First-principles data

r²SCAN run on Cd2IP3 [C2/c, #15], evaluated at temperature T = 300 K finished: cubic anharmonic force as a percentage of the harmonic force at classical thermal displacements = 17, percentage contribution of four-phonon processes to the scattering of heat-carrying phonons = 20, off-diagonal contribution to lattice thermal conductivity in percent = 4
r²SCAN run on Ag3Bi3S8Sn [R-3m, #166] finished: mean LO phonon frequency ωLO = 26 meV
r2SCAN+rVV10 run on O5Te2Ti2Y2 [I4/mmm, #139] finished: reflectivity at 450 nm = 26 %, reflectivity at 550 nm = 27 %, reflectivity at 633 nm = 25 %, reflectivity at 650 nm = 24 %
r²SCAN run on Au2Rb2Sn [C2/c, #15] finished: principal EFG component Vzz at the Rb site = 6.51 ×10²¹ V/m², Rb-site field-gradient asymmetry parameter = 0.91, magnitude of CQ(Rb) = 21.0 MHz, highest nuclear quadrupole resonance frequency of rubidium = 11.9 MHz, principal EFG component Vzz at the Sn site = 13.4 ×10²¹ V/m², Sn-site field-gradient asymmetry parameter = 0.32
r2SCAN+U run on NbO4V [C2/m, #12] finished: magnitude of CQ(V) = 9.78 MHz, highest nuclear quadrupole resonance frequency of vanadium = 2.09 MHz
r2SCAN+U+rVV10 run on F12NiV2 [R-3, #148] finished: volume = 11.8 A^3/atom
r²SCAN run on BaSiB2Se6 [P1] (remark: signs depend on the cell's orientation) finished: e21 = 0.07 C m⁻², e22 = 0.02 C m⁻², e23 = 0.01 C m⁻², e24 = 0.14 C m⁻², e25 = 0.07 C m⁻², e26 = -0.22 C m⁻²
r2SCAN+rVV10, with independent particles run on Cu2GeSTe2 [Imm2, #44] finished: film extinction coefficient at 365 nm = 1.44, Re(ñ) of the film at 365 nm = 3.09
r²SCAN run on C4HfNb5 [C2/m, #12] finished: free-carrier plasma energy without interband screening = 3.05 eV, lowest bare plasma energy over all polarisations = 2.27 eV, lowest plasmon excitation energy = 22.37 eV, solar absorptance at zero transmittance = 46 %, light transmittance τv of a 10 nm layer = 24 %, hyperbolic bandwidth = 0.00 eV
r2SCAN+rVV10 run on CaPt2BP [I4mm] finished: DOS within ~0.2 eV of EF = 0.404 states/eV per atom
r²SCAN run on Ga2GeO5 [Pnnm, #58] finished: lattice thermal conductivity along the a axis at 300 K from the Boltzmann transport equation with r2SCAN = 2.52 W/m-K, κph(300 K) parallel to b from the Peierls–Boltzmann equation at the r²SCAN level = 3.47 W/m-K, κL along c at 300 K (r2SCAN-BTE) = 3.35 W/m-K, MFP below which phonons contribute 50% of κ_lat at 300 K (r²SCAN, BTE) = 11.1 nm, directionally averaged lattice thermal conductivity κl at 300 K for a monoisotopic composition (Peierls–Boltzmann equation, r2SCAN) = 3.15 W/m-K, τ_4ph⁻¹/τ_tot⁻¹ for heat-carrying modes (r2SCAN-BTE, T = 300 K) = 17.4 %
r2SCAN+U run on MnCmGeO5 [P-1, #2] finished: effective density of states at the valence band edge at 300 K = 7.6e+19 cm⁻³, ΔE to next VB (same spin) = 0.14 eV, energy offset to the valence-band maximum of the other spin channel = 0.40 eV